{"formula": "half-Heusler TiCoSb", "sg": "F-43m", "case": "(110) surface, ending in TiCoSb over TiCoSb", "xc": "r²SCAN", "surface energy [J/m2]": 1.92}
{"formula": "In4 Ni1 Rh1 Tm3", "sg": "P6̄, #174", "case": "(123̄0)-oriented surface, without spin polarization", "xc": "r2SCAN+rVV10", "surface energy [J/m2]": 1.58}
{"formula": "CASN (CaAlSiN₃)", "sg": "P2₁, #4", "case": "(001)-oriented surface, top layer 2 N, then AlSi", "xc": "r²SCAN", "surface energy [J/m2]": 2.74}
{"formula": "lead scandium antimonate (Pb₂ScSbO₆)", "sg": "Pa3̄, #205", "case": "(110)-oriented surface", "xc": "r²SCAN", "surface energy [J/m2]": 0.99}
{"formula": "Y5Au2", "sg": "C2/c", "case": "(310) surface", "xc": "r²SCAN", "surface energy [J/m2]": 1.21}
{"formula": "Rb2 Se5", "sg": "P2₁2₁2₁, #19", "case": "(001)-oriented surface, top layer Rb, then Se", "xc": "r2SCAN+rVV10", "surface energy [J/m2]": 0.30}
{"formula": "brownmillerite-type Sr₂In₂O₅", "case": "(011)-oriented surface", "xc": "r2SCAN+rVV10", "surface energy [J/m2]": 1.34}
{"formula": "Co1 Sc2 Sn6", "sg": "Cmmm, #65", "case": "(010)-oriented surface, without spin polarization", "xc": "r²SCAN", "surface energy [J/m2]": 0.82}
{"formula": "Ge5 Ti1 U3", "sg": "P6₃/mcm, #193", "case": "(112̄2)-oriented surface", "xc": "r²SCAN", "surface energy [J/m2]": 1.38}
{"formula": "Mn1 O5 V2", "sg": "Cmcm, #63", "case": "(110)-oriented surface", "xc": "r²SCAN", "surface energy [J/m2]": 0.84}
{"formula": "nickel (Ni)", "case": "(110)-oriented surface, 3.7 Å thick film", "measured": "Ni (Fm-3m): mean surface energy = 2.385 J/m² (high temperature, printed temperature unit doubtful)", "xc": "r²SCAN", "remark": "doubtful: it includes the strain energy of another functional's geometry", "surface energy [J/m2]": 2.46}
{"formula": "Fe1 Ga1 Pt2", "sg": "I4/mmm, #139", "case": "(100)-oriented surface, 3.9 Å thick film", "xc": "r²SCAN", "surface energy [J/m2]": 1.79}
{"formula": "orthorhombic barium metaniobate", "sg": "C222₁, #20", "case": "(021)-oriented surface", "xc": "r²SCAN", "surface energy [J/m2]": 1.00}
{"formula": "Ag3 Si1 Te4", "sg": "I4̄2m, #121", "case": "(100)-oriented surface, 15.4 Å thick film", "xc": "MACE-MPA-0 (machine-learned potential)", "surface energy [J/m2]": 0.26}
{"formula": "N1 Tc3", "sg": "P3̄m1, #164", "case": "(0001)-oriented surface", "xc": "r²SCAN", "surface energy [J/m2]": 1.79}
{"formula": "NaCu3Ni4O12", "sg": "Im-3", "case": "(100) surface", "xc": "r²SCAN", "surface energy [J/m2]": 1.73}
{"formula": "D88 Zr₅Si₃", "case": "(0001)-oriented surface", "xc": "r²SCAN", "surface energy [J/m2]": 1.88}
{"formula": "Sb2Te2S", "sg": "Pnma", "case": "(110) surface, ending in Te over Te, Sb and Sb", "xc": "r2SCAN+rVV10", "surface energy [J/m2]": 0.29}
{"formula": "Li4Al3Cr3Sb2O16", "sg": "Cm", "case": "(110) surface", "xc": "r2SCAN+U", "surface energy [J/m2]": 1.12}
{"formula": "Al1 Mn2 Si1", "sg": "P4/mmm, #123", "case": "(110)-oriented surface, 6.1 Å thick film", "xc": "r2SCAN+rVV10", "surface energy [J/m2]": 1.43}
{"formula": "Ti2NbC", "sg": "C2/m", "case": "(110) surface, 10.3 Å film", "xc": "PET-OMat-S (machine-learned potential)", "surface energy [J/m2]": 1.88}
{"formula": "Cu1 Ga2 Mn4 Zn1", "sg": "R3̄m, #166", "case": "(0001)-oriented surface", "xc": "r²SCAN", "surface energy [J/m2]": 1.47}
{"formula": "FrYO2", "sg": "P63/mmc", "case": "(11-20) surface, 8.9 Å film", "xc": "r2SCAN+D3(BJ)", "surface energy [J/m2]": 0.80}
{"formula": "Al1 Pd5 Si1", "sg": "P4/mmm, #123", "case": "(101)-oriented surface, top layer half a plane of Pd, then Pd and Pd", "xc": "r²SCAN", "surface energy [J/m2]": 1.58}